Compound & Space group & Case & Method & Remark & Result & measured \\
\hline
Sc$_{12}$MgCo$_5$ & Immm, No. 71 & - & r²SCAN & - & highest spin moment in any atom-centred sphere 1.33 μ_B & - \\
B2 FeCo & Pm-3m & dilute Pt solute & r²SCAN & it replaces Co & enthalpy of dissolution per solute atom at saturation 0.45 eV; volume change 6.5 Å³ per solute atom; impurity magnetic moment 0.6 μ_B & - \\
Y4IrTe2S & P2/m & - & r2SCAN+rVV10 & - & ε$_1$ at 633 nm 7.8; absorptive part ε$_2$ of the complex permittivity for 633 nm light 4.0 & - \\
Ni4AuZn3 & Pmma & - & r²SCAN & - & (ρλ)_max (worst transport axis) 14.5 ×10⁻¹⁶ Ω m² & - \\
U$_4$N$_4$ICl$_3$ & I4mm, No. 107 & - & PBEsol & doubtful & density of states within about 0.4 eV of the Fermi energy 1.477 states/eV per atom; spin polarization P close to the Fermi level 93.03 % & - \\
Hf2Ru3Sb2 & R3m & at 600 K & r²SCAN & - & κ$_{lat}$ 5.0 W m-1 K-1; isotopically pure lattice thermal conductivity 5.1 W m-1 K-1; polycrystalline lattice thermal conductivity (100 nm grain size) 3.8 W m-1 K-1; thermal diffusivity of the lattice 2.2 mm²/s; C$_V$ 2.26 MJ/(m³ K); anharmonic phonon line width in % of frequency (heat-capacity-weighted average) 1.0 & - \\
In₂UCl₆ & P2₁/c & - & r2SCAN+U shifted to the HSE06 gap & - & direct absorption onset at α = 1 μm⁻¹ 3.32 eV; computed absorption edge offset above E$_g$ 0.35 eV; direct absorption onset at α = 10 μm⁻¹ 4.99 eV; optical absorption coefficient for vertical transitions at a wavelength of 589 nm 0.00 per μm; ideal solar cell efficiency η (thickness L = 0.5 μm, direct absorption) 2.5 % & - \\
VTaCSe$_2$ & P3m1, No. 156 & 2D slab, 1-layer & HSE06+D3(BJ) & doubtful & work function φ 4.88 eV & - \\
amorphous Pb-doped Ta$_2$O$_5$ (20 cation % Pb) & - & - & r2SCAN+rVV10 & a learned potential made the glass & mean Born charge of O -2.46 e; mean Born charge of Pb 3.27 e; mean Born charge of Ta 5.94 e & - \\
BaLa$_2$O$_4$ & Fd$\bar{3}$m, No. 227 & - & HSE06 & - & volume 20.5 Å³ per atom & - \\
Ti$_5$VC$_6$ & C2/m, No. 12 & - & r2SCAN+DMFT at 600 K with a fixed double counting, paramagnetic & - & DMFT spectral gap in the paramagnetic state 0.0 eV; correlation-induced mass enhancement calculated with DMFT 1.09; DMFT electronic specific heat coefficient per formula unit 6.8 mJ/(mol K²); maximum DMFT instantaneous local moment √⟨m_z²⟩ 1.68 μ_B; largest long-lived local moment along one axis in paramagnetic DMFT 0.09 μ_B & - \\
Cs3Li2Cl5 & Imm2 & on the lattice of Cs3Li2Br5 & r2SCANh+SOC & - & computed E$_g$^dir 5.868 eV & - \\
PdCd & P4/mmm & - & r²SCAN & - & ε″ (interband, 0.5 eV) 17; ε″ (interband, 0.75 eV) 17; ε″ (interband, 1 eV) 14; ε″ (interband, 1.25 eV) 12; ε″ (interband, 1.5 eV) 9.7; ε″ (interband, 2 eV) 9.7 & - \\
HfIr2Cu & P4/mmm & - & HSE06 & - & density of states within about 0.2 eV of the Fermi energy 0.579 states/eV per atom; average electron speed at the Fermi level 4.231 10⁵ m/s; G$_H$ 111.6 GPa; aggregate Young's modulus Y (VRH) 290.1 GPa; elastic tensor component C$_{11}$ 353.1 GPa; elastic tensor component C$_{12}$ 161.0 GPa & - \\
MnAl & Pnma, No. 62 & - & r²SCAN & - & Mn 3d orbital occupancy per atom 5.8; normalized first moment of the occupied Mn 3d projected density of states about E$_F$ -2.48 eV; Al 3p orbital occupancy per atom 2.5; normalized first moment of the occupied Al 3p projected density of states about E$_F$ -3.76 eV & - \\
InBi & P6$_3$mc, No. 186 & - & r2SCAN+rVV10 & - & C11 61.5 GPa; C12 30.8 GPa; C13 21.5 GPa; C33 73.8 GPa; C44 13.3 GPa & - \\
AgAlS$_2$ & P3m1, No. 156 & - & GW (G₀W₀@r2SCAN) & - & computed width of the largest electronic gap close to E$_F$ 2.842 eV; computed E$_{LUMO}$ − E$_{HOMO}$ 2.842 eV & AgAlS2 (chalcopyrite, I-42d): band gap = 3.13 eV \\
TaNbVRu & F$\bar{4}$3m, No. 216 & - & r²SCAN & - & reflectance at a wavelength of 450 nm 59 %; reflectance at a wavelength of 550 nm 64 %; reflectance at a wavelength of 633 nm 65 %; reflectance at a wavelength of 650 nm 63 % & - \\
C$_3$H$_3$IN$_2$O$_3$ & P2$_1$/m, No. 11 & - & rVV10 & doubtful & hole effective mass m$_h$* harmonically averaged over directions 1.989 m0 & - \\
Sc$_5$Fe$_4$Cu & P4/mmm, No. 123 & - & SevenNet-0 (machine-learned potential) & - & E$_{form}$ -0.20 eV per atom & - \\
orthorhombic LaInO3 & Pnma & Mg on La's site & r2SCAN with HSE06 band edges & - & full width at half maximum of the emission band at 300 K for electron capture at charge 0 0.66 eV & - \\
rock-salt BaO & Fm$\bar{3}$m, No. 225 & shear strain of +4.5% between the [001] and [110] directions & PBEsol & - & lowest q = 0 optical phonon frequency ν$_{opt}$ (minus sign if imaginary) 75.94 cm-1 & - \\
K$_3$AmO$_4$ & P2/c, No. 13 & - & r²SCAN & - & saturation magnetic polarisation J$_s$ 0.33 T & - \\
Tm$_2$S$_3$ & R$\bar{3}$c, No. 167 & evaluated at temperature T = 600 K & r²SCAN & - & 50% thermal conductivity accumulation frequency at 100 nm grain size 50 cm-1; 90% thermal conductivity accumulation frequency at 100 nm grain size 122 cm-1 & - \\
PdTe & P4$_2$/mmc, No. 131 & double counting: fixed, bands: pbesol, kelvin: 600 & PBEsol+DMFT at 600 K with a fixed double counting & - & magnetic-ion contribution to the states at the poorer edge of the DMFT gap (0 if there is no gap or a wide band sets it) 0.00 % & - \\
I41/a BaMoO4(101) on Cmcm NaAlF4(010) & - & - & r2SCAN+rVV10 with HSE06 band edges & - & valence band step from NaAlF$_4$ to BaMoO$_4$ 2.22 eV; conduction band step from NaAlF$_4$ to BaMoO$_4$ -1.55 eV & - \\
HoNiSi$_2$ & Cmcm, No. 63 & - & r²SCAN & - & nearest-neighbour bond length d(Ni–Si) 2.24 Å; nearest-neighbour bond length d(Ho–Si) 2.99 Å & - \\
BSe & R$\bar{3}$m, No. 166 & 2D slab, 4L & PET-OMAD-S+D3(BJ) (machine-learned potential) & - & cleaving energy 0.55 J/m2 & - \\
BaZnGe & P6$_3$/mmc, No. 194 & (0001)-plane biaxial strain: +1.6% & HSEsol & - & lowest q = 0 optical phonon frequency ν$_{opt}$ (minus sign if imaginary) 66.90 cm-1 & - \\
Pd$_7$SbP$_2$ & I4/mmm, No. 139 & - & r²SCAN & - & ε$_1$ at 633 nm -3.2; absorptive part ε$_2$ of the complex permittivity for 633 nm light 14 & - \\
CrTi$_3$S$_6$ & R$\bar{3}$, No. 148 & - & r2SCAN, with independent particles & - & extinction coefficient κ of the film at a wavelength of 365 nm 1.26; n$_{film}$(365 nm) 2.54 & - \\
Y$_3$Ru$_2$Si$_3$ & Cmcm, No. 63 & - & r²SCAN & - & volume 19.3 Å³ per atom & - \\